With DFT-PBE, we obtain for TaNi3Cu3Ga in Pmmm a unit cell volume of 100.9 Å³ and a number of formula units Z of 1.
With DFT (r2SCAN), we obtain for MgHgSe2 in Cm a unit cell volume of 445.3 Å³, a number of formula units Z of 4 and a volume per atom of 27.83 Å³.
Calculations on Cu3Si in Pm-3m with PET-MAD-S 1.6 (machine-learned potential) yield a unit cell volume (Z = 1) of 46.66 Å³.
Calculations on H2KP in P2_1/m, No. 11 with r2SCAN+rVV10 yield a unit cell volume of 156.7 Å³ and a number of atoms in the cell of 8.
With DFT (r2SCAN), we obtain for Ga2Ni2Pd in P4/mbm, No. 127 a unit cell volume (Z = 2) of 128.3 Å³ and a volume per atom of 12.83 Å³.
With r2SCAN+rVV10, we obtain for MoGa6Al7Sb6As7O in P1 a unit cell volume (Z = 1) of 688.8 Å³.
With DFT-PBEsol, we obtain for InNi2Sn2 in Pmmn, No. 59 a unit cell volume of 178.0 Å³ and a number of atoms in the cell of 10.
With EAM (force field), we obtain for Co5CuNi2 in Cmmm, No. 65 a unit cell volume of 178.6 Å³, a number of formula units Z of 2 and a volume per atom of 11.16 Å³.
Calculations on Hg3Se7Zn4 in R3, No. 146 with DFT (r2SCAN) yield a unit cell volume (hexagonal axes, Z = 3) of 1066 Å³ and a volume per atom of 25.37 Å³.
With hybrid DFT (HSE06), we obtain for B19 MoIr in Pmma a unit cell volume (Z = 2) of 57.95 Å³.
Calculations on Bi3O2S4Y in Cm, No. 8 with DFT (r2SCAN) yield a unit cell volume of 424.1 Å³, a number of atoms in the cell of 20 and a volume per atom of 21.21 Å³.
With r2SCAN+D3(BJ)-ATM+SOC, we obtain for BeSeTeZn in P1, No. 1 a unit cell volume (Z = 3) of 269.0 Å³ and a volume per atom of 22.42 Å³.